Simulation summary

Rb2IrCl2F4 (C2/m) | HSE06 | maximum absolute local magnetic moment on Ir (atomic-sphere integration) 0.55 μB
KYHfTiO6 (F-43m, no. 216), at 4 gigapascals | vdW-DF | harmonic mean of the directional hole effective masses 1.216 m0